DFT results

When tetragonal Cd5S4Se (space group I4/mmm, tetragonal) is calculated with SevenNet-0 (machine-learned potential), the unit cell volume is 429.8 Å³ and the number of formula units Z is 2.
We ran r2SCAN on Ca2MgAg4Ga3 (space group P-4m2) and found that its unit cell volume (Z = 1) is 211.1 Å³.
When YC (space group C2/m) is calculated with r2SCAN, the unit cell volume (8 atoms) is 131.8 Å³.
We ran HSE06 on monoclinic ordered Ba0.5Sr0.5B6O4N4 (space group C2, monoclinic) and found that its unit cell volume (60 atoms) is 679.8 Å³.
When tetragonal ordered Ga0.25Sc0.5In0.25N (space group I4/mmm, tetragonal) is calculated with MACE-MPA-0 (machine-learned potential), the unit cell volume is 184.2 Å³, the number of atoms in the cell is 16 and the volume per atom is 11.51 Å³.
When triclinic lithium strontium copper oxide LiSrCuO2 (space group P-1, triclinic) is calculated with r2SCAN, the unit cell volume is 136.0 Å³ and the number of formula units Z is 2.
We ran MACE-MPA-0 (machine-learned potential) on cubic intermetallic FeCo4Pt (space group F-43m, cubic) and found that its unit cell volume (24 atoms) is 292.8 Å³.
When SnGe2Si2 (space group R3m) is calculated with PET-OMat-S (machine-learned potential), the unit cell volume (hexagonal axes) is 741.5 Å³ and the number of formula units Z is 6.